First-principles data

r2SCAN+rVV10 gives BiMn₃Na₃P₂ (space group P4/nmm) a formation enthalpy of -0.55 eV atom⁻¹. r²SCAN gives PbAgO₂ (space group R3̄m) a formation enthalpy of -0.57 eV atom⁻¹. r2SCAN+rVV10 gives SnAg₂K₂Se₄ (space group C222) a formation enthalpy of -0.72 eV atom⁻¹. GGA-PBE gives Pd2CoNiGe2Si2 (space group Pm) (2 + 2 superlattice) (remark: doubtful: it includes the strain energy of another functional's geometry) a formation enthalpy of -0.37 eV atom⁻¹. r2SCAN+rVV10 predicts that RhCuRb₂Br₆ (space group I4/m) has a formation enthalpy of -1.08 eV atom⁻¹. r2SCAN+rVV10 gives half-Heusler AgMgAs a formation enthalpy of -0.37 eV atom⁻¹. GGA-PBE gives Al₂LaSi₂ (space group P3̄m1) a formation enthalpy of -0.41 eV atom⁻¹. GGA-PBEsol gives ordered W₀.₇₅Mo₀.₂₅ (space group Pm3̄m) a formation enthalpy of 0.48 eV atom⁻¹.